{"formula": "GaZn₂V", "sg": "P4/mmm", "xc": "r²SCAN", "unit cell volume (Z = 1) [Å³]": 55.64}
{"formula": "La₂Sb", "sg": "I4/mmm", "xc": "r²SCAN", "unit cell volume (12 atoms) [Å³]": 396.2}
{"formula": "TiCo₂O₅", "sg": "Cc", "xc": "r²SCAN+rVV10", "unit cell volume (32 atoms) [Å³]": 295.4}
{"formula": "Rh₁₀CrV", "sg": "Imm2", "xc": "SevenNet-0 (machine-learned potential)", "unit cell volume (Z = 2) [Å³]": 336.4}
{"formula": "MoCl6", "sg": "P-31m", "xc": "r²SCAN+D3(BJ)", "unit cell volume [Å³]": 174.1, "number of atoms in the cell": 7}
{"formula": "AlGaAs₂", "sg": "P4₁2₁2", "xc": "r²SCAN+rVV10", "unit cell volume [Å³]": 380.6, "number of formula units Z": 4}
{"formula": "AlInCu₂S₃Se", "sg": "P1", "xc": "HSE06", "unit cell volume [Å³]": 166.1, "number of formula units Z": 1}
{"formula": "V₂Ta₅Ti₂Ge₃C₆", "sg": "P6₃/mmc", "xc": "r²SCAN", "unit cell volume [Å³]": 448.6, "number of atoms in the cell": 36}
{"formula": "potassium stannate", "sg": "Pnma", "xc": "r²SCAN", "unit cell volume [Å³]": 418.8, "number of formula units Z": 4, "volume per atom [Å³]": 17.45}
{"formula": "MnNb₈", "sg": "I4/mmm", "xc": "r²SCAN", "unit cell volume [Å³]": 315.7, "number of atoms in the cell": 18}
{"formula": "NiPtCoFe", "sg": "Pmmm", "xc": "PBEsol", "unit cell volume [Å³]": 47.96, "number of atoms in the cell": 4}
{"formula": "GaB₄P₄As", "sg": "R3m", "xc": "SevenNet-0 (machine-learned potential)", "unit cell volume (hexagonal axes, 30 atoms) [Å³]": 409.1}